First-principles data

According to r2SCAN, Na₃AgNp₃S₈ (No. 166) has a valence-band hole effective mass within the ab plane of 0.93 m_e and a c-axis hole mass mh,c of 2.2 m_e. At the r2SCAN level, Cs₂Li₃AlO₄ (No. 72) shows a hole eff. mass (b direction) of 2.3 m_e, a hole effective mass along [100] of 5.3 m_e and a c-axis hole mass mh,c of 28 m_e. According to r2SCAN, Cu₂HgSiSe₄ (No. 31) has a hole effective mass along [100] of 0.44 m_e, a hole eff. mass (b direction) of 1.5 m_e and a c-axis hole mass mh,c of 1.6 m_e. At the r2SCAN+rVV10 level, BaGeS3 (P21/c) shows a hole eff. mass (b direction) of 0.84 m_e, a hole effective mass at 4 degrees from the crystallographic c direction of 1.3 m_e and a m* of holes at 4° from the normal to (100) of 4.0 m_e. According to r2SCAN, Cs2PuB2O7 (C2/c) has a hole eff. mass (b direction) of 3.7 m_e and a m*h (∥ [101]) of 4.5 m_e. At the r2SCAN+rVV10 level, Te₂SeO₇ (No. 31) shows a hole effective mass along [100] of 1.1 m_e, a c-axis hole mass mh,c of 1.9 m_e and a hole eff. mass (b direction) of 4.4 m_e. According to r2SCAN+U+rVV10, Rb2MnBr2Cl2 (Immm) has a hole eff. mass (b direction) of 0.80 m_e, a hole effective mass along [100] of 1.6 m_e and a c-axis hole mass mh,c of 21 m_e. At the r2SCAN level, Bi₄NbO₈Br (No. 60) shows a hole effective mass along [100] of 4.1 m_e, a hole eff. mass (b direction) of 4.3 m_e and a c-axis hole mass mh,c of 6.4 m_e. According to r2SCAN+rVV10, CsDyMgTe₃ (No. 63) has a hole effective mass along [100] of 0.24 m_e, a c-axis hole mass mh,c of 1.4 m_e and a hole eff. mass (b direction) of 2.7 m_e. At the r2SCAN+rVV10 level, In2SiSe3 (P-1) shows an effective mass of holes at 17° to the b-axis of 0.25 m_e, a mh* at 20° from [111] of 0.34 m_e and a mh* at 26° from [10−1] of 1.9 m_e. At the r2SCAN+rVV10 level, C₂H₄LiN₅O₆ (No. 15) shows an effective hole mass along a direction tilted 9° from the normal to the a–b plane of 6.1 m_e, an effective hole mass along a direction 9° from the a axis of 15 m_e and a hole eff. mass (b direction) of 19 m_e. According to r2SCAN+U, FeNbMoO₆ (No. 102) has a valence-band hole effective mass within the ab plane of 5.0 m_e. At the r2SCAN level, LiEuP4O12 (C2/c) shows a hole effective mass at 4 degrees from the crystallographic c direction of 21 m_e and a hole eff. mass (b direction) of 43 m_e. At the r2SCAN level, SrGa₂O₄ (No. 40) shows a hole effective mass along [100] of 1.1 m_e, a hole eff. mass (b direction) of 1.7 m_e and a c-axis hole mass mh,c of 5.1 m_e. At the r2SCAN+U level, PbTiF₅ (No. 15) shows a hole eff. mass (b direction) of 5.4 m_e and a c-axis hole mass mh,c of 17 m_e. At the r2SCAN+rVV10 level, C17H14BFN2O2 (P21) shows a hole eff. mass (b direction) of 1.7 m_e.